Simulation summary

orthorhombic Ba3Pt2Sb3 (space group Cmcm) was studied in r2SCAN+rVV10, where its free-carrier plasma energy without interband screening equals 1.93 eV, its unscreened plasma energy (minimum over polarisation directions) equals 0.49 eV, its lowest bulk plasmon energy equals 11.65 eV, its solar absorptance of an opaque sample equals 58 %, its visible light transmittance of a 10 nm film equals 34 % and its spectral width of the indefinite-permittivity range equals 0.19 eV.
tetragonal Ni9GaSi2 (space group P4/mmm) was studied in DFT (r2SCAN), where its free-carrier plasma energy without interband screening equals 2.25 eV, its unscreened plasma energy (minimum over polarisation directions) equals 2.14 eV, its lowest bulk plasmon energy equals 19.50 eV, its Q_LSP (−ε′/ε″) at 633 nm equals 0.48, its solar absorptance of an opaque sample equals 32 % and its visible light transmittance of a 10 nm film equals 17 %.